ordered Sn0.5Ge0.5Se0.5S0.5 (R3m, #160) | AMSET without the carriers' screening of phonons (r²SCAN's bands fitted to HSE06's, with spin-orbit coupling) | thermoelectric power from AMSET for 10¹⁹ electrons/cm³ at 900 K: -199 μV/K | inverse electron lifetime due to polar phonons in the impurity-free crystal at 900 K: 90.1 per ps